Computed values

Compound & Symmetry & Theory & Result \\
\hline
La12Fe3In2 & I4/mmm & DFT (r2SCAN) & number of electrons in occupied 5d states per La atom 2.2; band center ε_5d − EF of occupied La states -1.33 eV; number of electrons in occupied 4f states per La atom 0.1; band center ε_4f − EF of occupied La states -0.99 eV; number of electrons in occupied 3d states per Fe atom 6.6; band center ε_3d − EF of occupied Fe states -2.60 eV \\
Sn3Y10Te3 & P-62m & DFT (r2SCAN) & N(EF) including spin-orbit coupling 0.54 per eV per atom \\
Sc2CdSiO6 & R3 & MACE-MPA-0 (machine-learned potential) & wavenumber of the lowest-lying optical phonon at the Brillouin zone centre (negative if imaginary) 49.81 cm-1 \\
Na4CuO3 & Cc & r2SCAN+U, quasi-harmonic to first order & r2SCAN+U mean linear CTE at room temperature 16.1 ppm/°C; mean αL (r²SCAN+U, 300–1000 K) 18.2 ppm/°C; mode-averaged Gruneisen parameter ⟨γ⟩ at room temperature calculated with r²SCAN+U 0.98; r2SCAN+U thermal pressure coefficient at room temperature 2.42 MPa/K \\